First-principles data

Within r²SCAN+rVV10, FePt2Ni [No. 123] (-2.25% uniaxial strain along [001]) is found to have a density of states within about 0.2 eV of the Fermi level of 0.597 states/eV per atom, a mean Fermi velocity of 4.247 10⁵ m/s, a spin polarisation near the Fermi level of -56.83 % and a largest spin moment on one atom of 3.437 μB.
Within r2SCAN, MgRhPt [No. 74] is found to have a bulk modulus of 172 GPa.
InGeO3 [No. 162] was studied in r2SCAN, where its bulk modulus equals 116 GPa.
C20H30N2O6P2 [No. 2] was studied in r²SCAN+rVV10, where its nearest neighbours (C–H) equals 1.08 Å, its nearest neighbours (C–N) equals 1.33 Å, its nearest neighbours (C–C) equals 1.39 Å, its nearest neighbours (C–O) equals 1.46 Å and its nearest neighbours (P–O) equals 1.48 Å.
Within PBEsol, Rb2HgSe [No. 225] is found to have a hole mass (harmonic mean over directions) of 0.699 m_e, a shear modulus (Hill average) of 10.02 GPa, a Young's modulus (Hill average) of 25.34 GPa, an elastic constant C11 of 26.73 GPa and an elastic constant C12 of 13.61 GPa.
Fe5Pt4Co [No. 123] was studied in r2SCAN, where its density of states within about 0.2 eV of the Fermi level equals 0.538 states/eV per atom, its spin polarisation near the Fermi level equals -52.35 %, its shear modulus (Hill average) equals 89.65 GPa, its Young's modulus (Hill average) equals 236.1 GPa, its elastic constant C11 equals 369.2 GPa and its elastic constant C12 equals 92.32 GPa.
Within r²SCAN+rVV10 with HSE06 band edges, a GeAsSe (001)/barium triselenide (001) stack is found to have a valence offset (film less substrate) of 0.404 eV and a conduction offset (film less substrate) of 0.823 eV.
Within r2SCAN, La2ScPt4Zn3 [No. 115] is found to have a wavelength (dip in reflectance) of 410 nm and a reflectance (dip in reflectance) of 40 %.